DFT results

## Br6LiTc (C2/m)
r2SCAN+rVV10 results
volume of the conventional unit cell (16 atoms): 426.7 Å³
volume per atom: 26.67 Å³

## Bi2WTe5 (P-1)
r2SCAN+rVV10 results
volume of the conventional unit cell (80 atoms): 2542 Å³
volume per atom: 31.78 Å³